r2SCAN+rVV10, with independent particles predicts that La$_5$Sn$_3$ (space group P6$_3$/mcm) has a thin-film extinction coefficient (k) at λ = 193 nm of 2.15, a Re(ñ) of the film at 193 nm of 0.90 and a thickness for OD 3 at 193 nm of 53 nm.

r2SCAN with the gap of HSE06, with independent particles predicts that GeSiTe$_3$ (space group P$\bar{1}$) has a thin-film extinction coefficient (k) at λ = 193 nm of 2.07 and a Re(ñ) of the film at 193 nm of 1.89.